formula & symmetry & theory & volume of the conventional unit cell [Å³] & number of formula units Z \\
\hline
FrPtClF$_5$ & Cm, no. 8 & r2SCAN meta-GGA & 338.2 & 2 \\
YSc$_2$N$_3$ & P$\bar{3}$m1, no. 164 & DFT (PBEsol) & 73.22 & 1 \\